Simulation summary

Y3Ir2Pd (C2/m), Ni atom occupying a Pd lattice site, 1 in 4 by DFT-PBEsol → density of electronic states g(E) within roughly 0.4 eV on either side of the Fermi level 0.466 states/eV per atom
GdNpSe4 (Imm2) by r²SCAN+rVV10 → Drude plasma frequency 1.61 eV, root-mean-square Fermi velocity 2.02 ×10⁵ m/s, ρ_0 × λ 54.7 ×10⁻¹⁶ Ω m², min. plasma freq. 0.69 eV, highest plasma frequency ω_p in any direction 2.61 eV, resistivity–mean free path product along the best axis 26.7 ×10⁻¹⁶ Ω m²
Y3Ru3Ge2Si (P-62m) by DFT-r2SCAN → EFG V_zz (Y) -1.64 ×10²¹ V/m², η of the EFG at Y 0.20, EFG V_zz (Ru) 7.54 ×10²¹ V/m², η of the EFG at Ru 0.08, magnitude of the Ru quadrupole coupling constant 83.9 MHz, highest-frequency Ru NQR line 25.1 MHz
Ba2LaTaO6 (C2/m) by DFT-r2SCAN → volume per atom 16.2 Å^3/atom
Fe3Pt4Cu2 (C2/m) by DFT-r2SCAN → shear modulus G 74.3 GPa, modulus of elasticity 199 GPa, Poisson ratio 0.34, mass density 14.6 g/cm3, hydrostatic bulk modulus 206 GPa, Ranganathan–Ostoja-Starzewski anisotropy index 1.2
Mg4RhAg2 (R-3m) by DFT-r2SCAN → second-order elastic constant C11 110 GPa, second-order elastic constant C12 53.8 GPa, second-order elastic constant C13 45.7 GPa, second-order elastic constant C33 99.6 GPa, second-order elastic constant C44 27.9 GPa, second-order elastic constant C14 -2.8 GPa
CuInGa4Se8 (P-42m) by DFT-r2SCAN → binding energy E_b of the Frohlich hole polaron 30 meV, Fröhlich binding energy for electrons 8 meV
Ru2CuAl3 (Cmmm) by DFT-r2SCAN → volume per atom 13.1 Å^3/atom